Simulation summary

Calculations on MgNiO2 [Pmmm] (-3% uniaxial strain along [001]) with PBEsol+DMFT yield a largest lasting moment of a d shell in the paramagnet of 1.873 μB and a largest instantaneous moment of a d shell of 1.905 μB.
Calculations on K3GdP2S8 [P21] with r²SCAN+rVV10 yield an electrons per atom (filled shells, K 3p) of 6.0, a band centre from the valence band top (filled shells, K 3p) of -13.02 eV, an electrons per atom (filled shells, Gd 5d) of 1.8, an electrons per atom (filled shells, Gd 4f) of 7.1, a band centre from the valence band top (filled shells, Gd 4f) of -4.52 eV and an electrons per atom (filled shells, P 3p) of 2.8.
Calculations on Sr$_{2}$Cu(AsO$_{4}$)$_{2}$ [No. 12] with r²SCAN and HSE06 yield a static permittivity of 7.6.
Calculations on NASICON-type AgTi$_{2}$(PO$_{4}$)$_{3}$ with HSE06 yield a calculated band gap of 3.72 eV.
Calculations on WFeRh$_{2}$ [No. 139] with r²SCAN + SOC yield an orbital moments (spins along c, Fe) of 0.082 μB and an orbital moments (spins along a, Fe) of 0.058 μB.
With HSE06, we obtain for BaSr$_{3}$SbBr$_{5}$ [No. 44] ((010) in-plane biaxial strain of -2.4%, no out-of-plane cell relaxation) a calculated smallest direct gap of 1.957 eV.
Calculations on the Sr$_{3}$Sn$_{2}$O$_{7}$(0 0 1) surface [No. 63] (top layer a half-occupied layer of O, then Sr$_{3}$Sn$_{2}$O$_{3}$, from the bulk band edges) with HSE06 yield a surface electron affinity of 3.33 eV.
Calculations on the CdPb$_{2}$As$_{2}$(0001) surface [No. 166] with r²SCAN+rVV10 yield a work function of 3.46 eV.
With r2SCAN, we obtain for Cr$_{4}$GaC$_{2}$As [No. 187] a bulk modulus of 148 GPa.
Calculations on Nb$_{2}$V$_{2}$Si$_{4}$As$_{3}$P [No. 107] with r²SCAN+SOC yield a density of states within about 0.4 eV of the Fermi level of 0.240 states/eV per atom.
With r²SCAN+rVV10, we obtain for C$_{17}$H$_{18}$O$_{3}$S [No. 2] an energy above hull of 217 meV/atom, a cohesive energy of 4.86 eV/atom and a density of 1.43 g/cm³.
Calculations on DyCuSn [No. 194] with HSE06 (remark: 4f levels left out) yield a calculated band gap of 0.00 eV.
With r2SCAN, we obtain for MgPt$_{8}$In$_{2}$ [No. 71] a quadrupole coupling size (In) of 182 MHz and a highest NQR line (In) of 30.0 MHz.
With r²SCAN+rVV10 with HSE06 band edges, we obtain for Fd-3m YRh2(110) on P21/m ZrS3(001) (remark: this method failed a lab check: a barrier's change between two metals on one substrate) an electron barrier of 0.28 eV and a hole barrier of 1.69 eV.
Calculations on the ZnAl$_{2}$SnN$_{4}$(1 1 0) surface [No. 7] with r2SCAN (remark: may be polar) yield a surface energy of 2.10 J/m2.
Calculations on BiCrO$_{3}$ [No. 160] with r²SCAN+U yield a nearest neighbours (Cr–O) of 1.95 Å and a nearest neighbours (Bi–O) of 2.23 Å.
With r²SCAN+rVV10, we obtain for C$_{19}$H$_{3}$Cl$_{9}$N$_{2}$S$_{2}$ [No. 2] an electrons per atom (filled shells, C 2p) of 2.5, a band centre from the valence band top (filled shells, C 2p) of -5.55 eV, an electrons per atom (filled shells, H 1s) of 0.6, a band centre from the valence band top (filled shells, H 1s) of -5.15 eV, an electrons per atom (filled shells, N 2p) of 3.3 and a band centre from the valence band top (filled shells, N 2p) of -3.92 eV.
With r2SCAN, we obtain for Mo$_{6}$RuAl [No. 200] (remark: doubtful) an electron-phonon coupling constant λ of 2.623 and an electrons' mean free path at 300 K of 0.758 nm.
With r2SCAN, we obtain for anti-bixbyite Ca$_{3}$N$_{2}$ a static permittivity of 12.3.
Calculations on FrH$_{2}$ [No. 12] with r²SCAN+rVV10 yield a calculated band gap of 2.49 eV.
With PBEsol, we obtain for Hf2WPd [P4/mmm] (+1.5% uniaxial strain along [110]) a calculated band gap of 0.00 eV.
With r2SCAN, we obtain for ZrTi2NiPd3As4 [Pm] a field gradient Vzz (Zr) of -4.74 ×10²¹ V/m², a field gradient's asymmetry (Zr) of 0.88, a quadrupole coupling size (Zr) of 20.2 MHz, a highest NQR line (Zr) of 5.43 MHz, a field gradient Vzz (Ni) of 0.82 ×10²¹ V/m² and a field gradient's asymmetry (Ni) of 0.80.
With r2SCAN, we obtain for Ga$_{6}$As$_{5}$Sb [No. 25] a hole mass (harmonic mean over directions) of 0.114 m_e.
With r2SCAN, we obtain for FeCuAl$_{2}$ [No. 123] a field gradient Vzz (Fe) of -1.43 ×10²¹ V/m², a field gradient's asymmetry (Fe) of 0.00, a field gradient Vzz (Cu) of 2.47 ×10²¹ V/m², a field gradient's asymmetry (Cu) of 0.00, a quadrupole coupling size (Cu) of 13.2 MHz and a highest NQR line (Cu) of 6.58 MHz.